First-principles data

Within revPBE, HfZrC2 (space group P4/mmm) is found to have a unit cell volume of 51.78 Å³ and a number of formula units Z of 1.

MgLu2B6 (space group P6_3/mmc) was studied in DFT-PBEsol, where its unit cell volume (18 atoms) equals 188.7 Å³ and its volume per atom equals 10.48 Å³.

Within PET-MAD-S 1.6 (machine-learned potential), Mg3B2O6 (space group Pnnm) is found to have a unit cell volume (Z = 2) of 203.8 Å³.

Within MN15, SrClBr (space group P4/nmm) is found to have a unit cell volume (Z = 2) of 186.3 Å³ and a volume per atom of 31.05 Å³.